According to PBEsol, AlCuRbN2 (P-4m2) (remark: another spin order may be lower) has a total magnetic moment per formula unit of 0.61 μB.

According to WC, Fe2SrBaS6 (Fm-3m) (remark: another spin order may be lower) has a magnetic moment of 6.67 μB/formula unit.

According to r2SCAN+U, FeNiF6 (Fm-3m) has a net magnetisation per formula unit of 6.0 μB.

According to r²SCAN, Zr2GaN (P63/mmc) has a total spin moment of 0.00 μB/formula unit.

At the r2SCAN+rVV10 level, Cs4Nb2O7 (P-3m1) shows a net magnetic moment of 0.00 μB/formula unit.

At the r²SCAN level, Zr3CuN (Cmcm) shows a net magnetisation per formula unit of 0.00 μB.

According to LDA, Eu2HgCd (Fm-3m) (remark: another spin order may be lower) has a magnetic moment of 14.45 μB per formula unit.

At the r²SCAN level, Hf24PbSi7O64 (P1) shows a total spin moment of 0.00 μB/formula unit.

At the HSE06 level, Sr2LaFe3O9 (P-3m1) (remark: other calculations of this phase find no net moment) shows a total magnetic moment of 13.00 μB per formula unit.

At the PBE level, RhMnSi (Pnma) shows a total magnetic moment per formula unit of 3.47 μB.

At the r2SCAN+rVV10 level, Cs2CrSe2S (C2/c) shows a magnetic moment of 2.00 μB/formula unit.

At the r²SCAN level, Hf4CS (P63/mmc) shows a total spin moment per formula unit of 0.00 μB.

According to r²SCAN, Al2CuTa (P4/mmm) has a magnetic moment of 0.00 μB/formula unit.

According to r²SCAN, Nb3Sn (P42/n) has a net magnetic moment of 0.00 μB per formula unit.

According to BLYP, LaVI5O16 (P21/c) has a total moment μ_tot of 1.00 μB per formula unit.

At the r2SCAN+U level, AlWO4 (P21/c) shows a total magnetic moment per formula unit of 0.00 μB.